Calculated properties

HISS run on OsTe2 (Pa-3, cubic), at the r2SCAN geometry finished: calculated direct gap Eg^dir = 0.70 eV
r2SCAN meta-GGA run on stannite-type Cu2ZnSiSe4 finished: calculated direct gap Eg^dir = 0.80 eV; vs measured: Cu2ZnSiSe4 (wurtz-stannite, Pmn21): smallest direct gap 2.35 eV (300 K)
HSE06 hybrid DFT run on alpha-NaNH2 finished: calculated direct gap Eg^dir = 3.32 eV, calculated Eg^SOC = 3.32 eV
HSE06 hybrid DFT run on LaTiF7 (P21/c) finished: calculated direct gap Eg^dir = 6.72 eV, calculated Eg^SOC = 6.71 eV
r2SCAN meta-GGA run on Gd6TcO12 (R-3, rhombohedral) finished: calculated direct gap Eg^dir = 0.35 eV
r²SCAN+rVV10 run on RbSrAsS4 (P21/m) finished: calculated direct gap Eg^dir = 2.32 eV
HSE06 hybrid DFT run on HgZn2Te3 (Imm2, orthorhombic) finished: calculated direct gap Eg^dir = 1.28 eV, ρ = 6.39 g/cm^3, formation energy ΔEcp relative to the most competing phases = 6 meV per atom
r²SCAN+rVV10 run on YScSe3 (R3, rhombohedral) finished: calculated direct gap Eg^dir = 1.77 eV
HSE06 hybrid DFT run on NiSO4 (Pnma, orthorhombic) finished: calculated direct gap Eg^dir = 5.17 eV
HSE06 hybrid DFT run on RbNaZrCl6 (P-31c, trigonal) finished: calculated direct gap Eg^dir = 5.21 eV, calculated Eg^SOC = 5.17 eV
HSE06 hybrid DFT run on AgPdF6 (Cc, monoclinic) finished: calculated direct gap Eg^dir = 2.38 eV
HSE06 hybrid DFT run on Al2AsP (I-42d, tetragonal) finished: calculated direct gap Eg^dir = 2.14 eV, calculated Eg^SOC = 2.08 eV
r²SCAN+rVV10 run on Cu(BF4)2 (C2/m) finished: calculated direct gap Eg^dir = 1.43 eV
HSE06 hybrid DFT run on Bi2MgTiO6 (R3, rhombohedral) finished: calculated direct gap Eg^dir = 4.08 eV, calculated Eg^SOC = 3.66 eV, calculated direct gap Eg,dir with spin-orbit coupling included = 3.73 eV
HSE06 hybrid DFT run on Nb2NiOsSn2 (I-42d) finished: calculated direct gap Eg^dir = 0.91 eV, calculated Eg^SOC = 0.57 eV, calculated direct gap Eg,dir with spin-orbit coupling included = 0.89 eV
r2SCAN meta-GGA run on Cs2AcPu2O7 (P1, triclinic) finished: calculated direct gap Eg^dir = 0.75 eV, calculated Eg^SOC = 0.53 eV
r²SCAN+rVV10 run on Ge3As2Te6 (R-3m) finished: calculated direct gap Eg^dir = 0.29 eV, calculated Eg^SOC = 0.09 eV
HSE06 hybrid DFT run on HoCrO4Br (C2/m, monoclinic) (remark: 4f levels left out) finished: calculated direct gap Eg^dir = 1.46 eV, calculated Eg^SOC = 1.21 eV
HSE06+D3 run on ScSbTe3 (R3m, rhombohedral) finished: calculated direct gap Eg^dir = 0.76 eV, ρ = 6.31 g/cm^3, formation energy ΔEcp relative to the most competing phases = 13 meV per atom
HSE06 hybrid DFT run on KMnInF6 (P-31c, trigonal) finished: calculated direct gap Eg^dir = 4.33 eV
HSE06 hybrid DFT run on AgVS2 (P63/mmc, hexagonal) finished: calculated direct gap Eg^dir = 0.15 eV
r²SCAN+rVV10 run on Na5NbS4Cl2 (Amm2) finished: calculated direct gap Eg^dir = 2.59 eV
r²SCAN+rVV10 run on NpSn2F8 (C2/m, monoclinic) finished: calculated direct gap Eg^dir = 1.38 eV, calculated Eg^SOC = 1.28 eV
HSE06 hybrid DFT run on MgV6O5F19 (P1, triclinic) finished: calculated direct gap Eg^dir = 2.76 eV